formula & space group & theory & refractive index at long wavelengths & electronic permittivity & refractive index at 589 nm & birefringence at long wavelengths & birefringence at 589 nm & onset of direct absorption at 1 per μm [eV] & lab value \\
\hline
Ti3O5 & P1, no. 1 & r²SCAN+U shifted to the HSE06 gap & 2.42 & 5.85 & 1.98 & 0.384 & 0.504 & 1.41 & Ti3O5 (C2/m): refractive index 2.19 (at 589 nm, least principal value) \\